DFT results

formula, space group, theory, remark, result
CrIn2SbO8, Cmmm, GGA-PBEsol, -, conventional cell volume (Z = 2) 280.3 Å³
NbVMn2, P4/mmm, r²SCAN, -, volume of the unit cell 51.78 Å³; number of atoms in the cell 4
cubic Y3LaSe4, Pm-3m, r2SCAN+rVV10, -, cell volume 198.9 Å³; number of formula units Z 1
orthorhombic Au3Yb, Pmmn, r2SCAN+rVV10, -, unit cell volume (Z = 2) 153.4 Å³
orthorhombic AgBaPO4, Pnma, r²SCAN, -, volume of the unit cell 427.0 Å³; number of formula units Z 4; volume per atom 15.25 Å³
orthorhombic Ir4Zr3HfCa2, C222, SevenNet-0 (machine-learned potential), -, conventional cell volume 451.7 Å³; number of formula units Z 2
Nb2CoIr3, R-3m, HSE, doubtful: the cell isn't fully relaxed, conventional cell volume (hexagonal axes) 273.1 Å³; number of formula units Z 3
tetragonal IrLaGeN, P4/nmm, TM, -, unit cell volume (Z = 2) 137.8 Å³
tetragonal ThYN2, I4_1/amd, r²SCAN, -, unit cell volume (Z = 4) 257.0 Å³
orthorhombic Al6NP5, Pmm2, GFN1-xTB (tight binding), -, unit-cell volume 238.8 Å³; number of formula units Z 1
orthorhombic SnVS3Se, Ima2, GGA-PBEsol, -, unit cell volume (Z = 4) 521.2 Å³
trigonal AlScN2, P3m1, GGA-PBEsol, -, cell volume 48.91 Å³; number of formula units Z 1
InSb, -, PET-OMat-S (machine-learned potential), -, volume of the unit cell 291.8 Å³; number of atoms in the cell 8; volume per atom 36.48 Å³
monoclinic InSc2Y3N6, Pm, GGA-PBEsol, -, unit cell volume 156.1 Å³; number of formula units Z 1
rhombohedral ordered Ga0.2Al0.8Sb, R3m, GGA-PBEsol, -, "unit cell volume (hexagonal axes, 30 atoms) 868.8 Å³"
Mn4Ni3Al, Immm, MACE-MPA-0 (machine-learned potential), doubtful: it relaxed to a cell whose proportions differ from the given one's by over 8%, volume of the conventional unit cell 185.4 Å³; number of formula units Z 2
monoclinic NbScO4, C2/m, HSE, -, volume of the conventional unit cell (Z = 4) 326.4 Å³
orthorhombic CuTiO5Te, P2_12_12_1, r2SCAN+rVV10, -, unit-cell volume (32 atoms) 376.0 Å³
Ca3AsPO8, R3m, MACE-MPA-0 (machine-learned potential), -, "volume of the conventional unit cell (hexagonal axes, Z = 3) 487.9 Å³; volume per atom 12.51 Å³"
Cu2ZnSnS3Se, C2, GGA-PBEsol, -, volume of the unit cell (Z = 4) 646.6 Å³
monoclinic Li2Si2O5, P2/c, r²SCAN, -, unit cell volume (Z = 2) 209.0 Å³
Ti2Rh3Zn, P4/mmm, r²SCAN, -, volume of the conventional unit cell (6 atoms) 85.62 Å³
cubic Al2Ni6Sc3, Im-3m, r²SCAN, -, unit cell volume (Z = 4) 626.6 Å³
Co2Ti10CN4I3, P-4m2, r²SCAN, -, unit cell volume 710.4 Å³; number of formula units Z 2; volume per atom 17.76 Å³